compound  symmetry  theory  result
Hf-Zr-Rh compound Hf₂ZrRh  P4/mmm  r2SCAN+SOC  cell volume (Z = 1) 78.91 Å³; volume per atom 19.73 Å³
Ba₃Fe₂HfO₉ (barium iron hafnium oxide)  P3̄m1  r2SCAN+U  cell volume 196.3 Å³; number of formula units Z 1